Simulation summary

La4Sn3 in I-43d, no. 220 / r2SCAN+rVV10 / formation energy: -0.9 eV per atom
YZr5Ru6 in Cmmm, no. 65 / r²SCAN / formation energy: -0.7 eV per atom